DFT results

| Compound | Method | TO phonon at Γ [cm⁻¹] | experimental value |
|---|---|---|---|
| rock salt MnO | r²SCAN+U | 256 | zone-centre TO phonon 262 cm⁻¹ (main resonance of two-oscillator fit, IR reflectivity oscillator fit) |